First-principles data

We ran PET-MAD-S 1.6 (machine-learned potential) on Ba4AsTe3 in Pm-3m and found that its enthalpy of formation is -1.84 eV per atom.
We ran r²SCAN+rVV10 on AgIn2Po3I in Cm and found that its energy above the hull (EAH) is 41 meV/atom, its atomization energy per atom is 2.72 eV per atom, its ρ_calc is 6.77 g/cm^3 and its heat of formation with spin-orbit effects included is -0.199 eV per atom.
We ran DFT-r2SCAN on FrMgGaF6 in Imma and found that its energy above the hull (EAH) is 0.0 meV/atom, its ρ_calc is 5.26 g/cm^3 and its heat of formation with spin-orbit effects included is -3.315 eV per atom.
We ran DFT-r2SCAN on Pt2AgSn in Fm-3m and found that its absorption cross section per unit volume of a small sphere in water from 400 to 700 nm is 26 μm²/μm³ and its absorption cross section per unit volume of a small sphere in water from 700 to 1350 nm is 4.9 μm²/μm³.
When the (100) surface of BaSr3Sb2O in I4mm (9.9 Å film) is calculated with BLYP+D3, the conduction band minimum below the vacuum level is 0.80 eV.
When Gd2VZnAs2O2 in P-4m2 is calculated with DFT-r2SCAN, the EFG V_zz (As) is 8.86 ×10²¹ V/m², the As quadrupolar asymmetry parameter η_Q is 0.92, the absolute value of eQV_zz/h at the arsenic nucleus is 66.7 MHz and the highest ν_NQR(As) is 37.7 MHz.
When La3CoAlS7 in P63 is calculated with DFT-r2SCAN, the S c-axis RMS displacement at 298 K is 0.098 angstrom and the rms thermal displacement of S atoms normal to the c axis at 298 K is 0.096 angstrom.
When NaTl2RhCl6 in Fm-3m is calculated with r²SCAN+rVV10, the electron DOS effective mass is 1.6 m_0, the 300 K effective density of conduction-band states N_C is 5e+19 cm⁻³, the energy difference between the first and second conduction bands is 0.70 eV, the valence-band hole effective mass is 3.1 m_0, the hole DOS mass m_dh is 18 m_0 and the effective density of states at the valence band edge at room temperature is 1.9e+21 cm⁻³.
We ran r²SCAN+U on Fr2KCrF6 in Fm-3m and found that its electron band mass is 5.00 m_0.
We ran DFT-r2SCAN on the (111) surface of CsCl-type RhIn in Pm-3m (ending in half a plane of In over Rh) and found that its work function is 4.29 eV.
When Lu5Y3O12 in I212121 is calculated with DFT-r2SCAN, the c_v at 298 K is 0.302 J g⁻¹ K⁻¹.
We ran r²SCAN with HSE06 band edges on a N_O center in scheelite-type yttrium tantalate (in the growth limit that most favours this defect) (remark: further charges may be stable) and found that its E_form at the VBM (q = +3) is -2.46 eV, its E_form at the VBM (q = +2) is -1.34 eV, its E_form at the VBM (q = 0) is 2.44 eV and its E_form at the VBM (q = -1) is 4.36 eV.
We ran DFT-r2SCAN on VTcGa in I4mm and found that its shear modulus G is 109 GPa and its Young's modulus (Y) is 275 GPa.
When Fe5AlS8 in P3m1 is calculated with r²SCAN+DMFT at 600 K with no U on the anions and a fixed double counting, paramagnetic, from the conductivity under 0.5 eV, the ħω_p (DMFT, σ(ω) integrated from 0 to 0.5 eV) is 2.75 eV.
When Ce2Ir3PdSi4 in P-4m2 is calculated with DFT-PBEsol, the lowest zone-center optical phonon frequency (negative if imaginary) is 72.31 cm⁻¹.
When β-Ti3Au in Pm-3n is calculated with DFT-r2SCAN, the real part of the dielectric function at 633 nm is -16 and the optical dielectric constant (imaginary part, 633 nm) is 22.
When CrRhO4 in P21/c is calculated with r²SCAN+U, the EFG V_zz (Cr) is -5.37 ×10²¹ V/m², the Cr quadrupolar asymmetry parameter η_Q is 0.25, the absolute value of eQV_zz/h at the chromium nucleus is 19.5 MHz, the highest ν_NQR(Cr) is 9.85 MHz, the EFG V_zz (Rh) is -6.66 ×10²¹ V/m² and the Rh quadrupolar asymmetry parameter η_Q is 0.75.
We ran DFT-r2SCAN on Ag2ZnO4 in Fd-3m and found that its ρ_calc is 6.62 g/cm^3, its atomization energy per atom is 3.00 eV per atom and its total DOS at the Fermi energy is 0.184 per eV per atom.
We ran DFT-r2SCAN on YScIr2Ge4 in Immm and found that its plasma energy ħω_p is 3.28 eV, its root mean square (RMS) electron velocity on the Fermi surface is 5.01 ×10⁵ m/s, its ρ·λ is 24.9 ×10⁻¹⁶ Ω m², its lowest Drude plasma frequency is 2.39 eV, its largest principal plasma frequency is 4.54 eV and its product of bulk resistivity and mean free path (ρ_0λ) along the optimal axis is 13.5 ×10⁻¹⁶ Ω m².
We ran DFT-r2SCAN on Sr2AgO2Cl in R-3m and found that its energy above the hull (EAH) is 0.0 meV/atom, its atomization energy per atom is 4.53 eV per atom and its ρ_calc is 4.38 g/cm^3.
In experiments on VO(SO4) (phase not stated), the refractive index is 1.778 (at 589 nm, middle principal value). When beta-vanadyl sulfate in Pnma is calculated with r²SCAN+U shifted to the HSE06 gap, the index of refraction along a at a wavelength of 589 nm is 2.08, the n_b(589 nm) is 1.79 and the refractive index n_c at 589 nm is 1.78.
When BaMgPdGa in R3m is calculated with DFT-r2SCAN, the interband part of Im ε(ω) at a photon energy of 0.5 eV is 53, the interband part of Im ε(ω) at a photon energy of 0.75 eV is 38, the interband part of Im ε(ω) at a photon energy of 1 eV is 26, the interband part of Im ε(ω) at a photon energy of 1.25 eV is 14, the interband part of Im ε(ω) at a photon energy of 1.5 eV is 12 and the interband part of Im ε(ω) at a photon energy of 2 eV is 7.4.
When Bi2ZnZrO6 in R3 is calculated with DFT-r2SCAN, the energy separation between the two highest valence bands is 0.05 eV.
We ran DFT-r2SCAN on Mg3In in P63/mmc and found that its percent expansion of the a axis for 1% volume expansion is 0.32 and its percentage change in lattice constant c for a volume change of 1% is 0.36.
When Rh3CuIn4 in P4/mmm is calculated with MACE-MPA-0 (machine-learned potential), the lowest zone-center optical phonon frequency (negative if imaginary) is 53.89 cm⁻¹.
When YPd2ZnGa2 in P-3m1 is calculated with DFT-r2SCAN, the V/N is 17.6 Å3/atom.
When La3Mg4Cu4 in Immm is calculated with DFT-r2SCAN, the free-carrier plasma energy without interband screening is 3.42 eV, the lowest unscreened intraband plasma energy over electric-field directions is 3.04 eV, the lowest plasmon frequency is 11.26 eV, the −ε′/ε″ (633 nm) is 0.67, the percentage of solar radiation absorbed by an opaque slab is 32 % and the luminous transmittance of a 10 nm thick film is 29 %.
When LaCo3Sn2 in P63/mmc is calculated with DFT-r2SCAN, the V/N is 19.6 Å3/atom.
We ran DD-RSH-CAM on a Si_P center in sodium monophosphide in P212121 (site 4a: 0.15 0.18 0.12) and found that its ε(+/0) − E_v is 0.40 eV, its E_c − ε(+/0) is 1.40 eV, its ε(0/-) − E_v is 0.80 eV and its E_c − ε(0/-) is 0.99 eV.
We ran DFT-r2SCAN on CaMg2WO6 in R3 and found that its frequency of the strongest IR mode is 499 cm⁻¹, its integrated intensity of the strongest infrared absorption band is 2485 km/mol, its summed IR intensity ΣI_IR is 9139 km/mol and its maximum polar LO phonon wavenumber is 804 cm⁻¹.
We ran DFT-PBEsol on MgInBr2Cl in P4/mmm (+3% uniaxial deformation along [110]) and found that its lowest zone-center optical phonon frequency (negative if imaginary) is -32.98 cm⁻¹.
We ran DFT-r2SCAN on Ba3Cu2Ga2 in C2/m and found that its DOS(E_F) is 0.62 per eV per atom.